First-principles data

Task: estimate the r2SCAN result for CsNa₂Ba₂H₄I₂Cl (I4/mmm).
Answer: net magnetic moment 0.00 μB per formula unit

Task: estimate the r2SCAN result for NbBe₂C₂ (P3̄m1).
Answer: net magnetic moment 0.00 μB per formula unit

Task: estimate the HSE06 result for NaLa₅Mg₄W₄O₂₄ (Cm).
Answer: net magnetic moment 0.00 μB per formula unit

Task: estimate the r2SCAN result for MnFeP₂ (P2₁/m).
Answer: net magnetic moment 0.00 μB per formula unit

Q: What does r2SCAN give for YAg₃Al₂ (P6/mmm)?
A: The net magnetic moment is 0.00 μB per formula unit.

Q: What does r2SCAN give for RbMnSb₂ (I4/mmm)?
A: The net magnetic moment is 0.00 μB per formula unit.

Q: What does PBEsol give for MoRhCoCu (F4̄3m) (remark: not the ground state)?
A: The net magnetic moment is 0.98 μB per formula unit.

Q: What does r2SCAN+rVV10 give for In4SeCl2 (Cc)?
A: The net magnetic moment is 0.00 μB per formula unit.

Task: estimate the r2SCAN+rVV10 result for InTa₂S₄ (Pmm2).
Answer: net magnetic moment 0.00 μB per formula unit

Task: estimate the r2SCAN result for L21 Ni₂MnSn.
Answer: net magnetic moment 4.43 μB per formula unit

Task: estimate the r2SCAN+rVV10 result for Na2H4TeO6 (C2/c).
Answer: net magnetic moment 0.00 μB per formula unit

Q: What does RPBE give for chromium tetraphosphide (C2/c) (remark: in its own antiferromagnetic order)?
A: The net magnetic moment is 0.00 μB per formula unit.

Q: What does r2SCAN give for Nb₆MnGa (Pm3̄)?
A: The net magnetic moment is 0.46 μB per formula unit.

Task: estimate the r2SCAN result for LiBiPoI2 (R3m).
Answer: net magnetic moment 0.00 μB per formula unit

Q: What does r2SCAN+rVV10 give for SrCu₂Al₃ (P6/mmm)?
A: The net magnetic moment is 0.00 μB per formula unit.

Task: estimate the PBEsol result for Cd2CrGe2 (Imm2) (remark: another spin order may be lower).
Answer: net magnetic moment 3.60 μB per formula unit